* MnIr3 in No. 139: DFT (r2SCAN) field gradient Vzz (Mn) -0.80 ×10²¹ V/m², field gradient's asymmetry (Mn) 0.00, quadrupole coupling size (Mn) 6.37 MHz, highest NQR line (Mn) 1.91 MHz
* Sr2MgPd3Sn4 in P-4m2: DFT (r2SCAN) field gradient Vzz (Sr) 2.83 ×10²¹ V/m², field gradient's asymmetry (Sr) 0.14, quadrupole coupling size (Sr) 20.9 MHz, highest NQR line (Sr) 3.47 MHz, field gradient Vzz (Mg) -0.30 ×10²¹ V/m², field gradient's asymmetry (Mg) 0.00
* YCuGa in Pnma: DFT (r2SCAN) field gradient Vzz (Y) 2.73 ×10²¹ V/m², field gradient's asymmetry (Y) 0.80, field gradient Vzz (Cu) 3.56 ×10²¹ V/m², field gradient's asymmetry (Cu) 0.24, quadrupole coupling size (Cu) 18.9 MHz, highest NQR line (Cu) 9.55 MHz
* NbNiZn in No. 51: DFT (r2SCAN) field gradient Vzz (Nb) 1.18 ×10²¹ V/m², field gradient's asymmetry (Nb) 0.16, quadrupole coupling size (Nb) 9.17 MHz, highest NQR line (Nb) 1.52 MHz, field gradient Vzz (Ni) 0.85 ×10²¹ V/m², field gradient's asymmetry (Ni) 0.74